DFT results

compound; space group; case; theory; result
tetragonal YMg12; I4/mmm; -; r2SCAN meta-GGA; number of electrons per f.u. not assigned to any atom 9.11
tetragonal Mn2RhSi; I-4m2; -; r2SCAN meta-GGA; largest spin magnetic moment in an atom-centered sphere 3.55 Bohr magnetons
alpha′-NaV2O5; -; -; r2SCAN+U; "maximum local moment m_max 0.39 Bohr magnetons; saturation magnetization 0.00 T; energy of the lowest non-ferromagnetic order relative to the ferromagnetic state -8 meV per magnetic atom"
tetragonal ZrPd2Au; I4/mmm; -; r2SCAN meta-GGA; Fermi-level density of states 0.33 per eV per atom
rhombohedral Rb4Y3SbS8; R-3m; -; r2SCAN+rVV10 shifted to the HSE06 gap; "n⊥c (λ = 589 nm) 2.59; refractive index along the c axis at 589 nm 2.35"
2D heterostructure tin monosulfide/gallium(II) sulfide; -; -; r2SCAN+rVV10; "interface binding energy 14.9 meV/Å^2; interlayer spacing 3.47 angstrom; interface dipole barrier 0.0536 eV"
Na2SnZrS4; P2/m; -; DFT (PBEsol); lowest zone-centre optic mode frequency (negative when imaginary) 69.99 cm^-1
orthorhombic WNi2; Immm; -; r2SCAN+rVV10; calculated band gap 0.00 eV
tetragonal Ba2PdAl4Si3; P-4m2; -; r2SCAN meta-GGA; ρλ along the worst axis 116 ×10⁻¹⁶ Ω m²
tetragonal YAu4Ag2; I4/mmm; -; PET-MAD-S 1.6 (machine-learned potential); "G_VRH 25.30 GPa; E_VRH 70.44 GPa; elastic modulus C11 145.3 GPa; elastic modulus C12 99.82 GPa; elastic modulus C13 78.44 GPa; elastic modulus C33 177.4 GPa"
tetragonal GaO; P4_12_12; temperature: 600 K; r2SCAN meta-GGA; "cutoff frequency for 50% of the phonon heat transport 50 cm^-1; cutoff frequency for 90% of the phonon heat transport 172 cm^-1"
gamma-NaAsSe2; Pc; -; r2SCAN+rVV10; "stiffness coefficient c44 5.4 GPa; stiffness coefficient c55 5.4 GPa; stiffness coefficient c66 5.8 GPa; stiffness coefficient c15 0.6 GPa; stiffness coefficient c25 0.3 GPa; stiffness coefficient c35 0.9 GPa"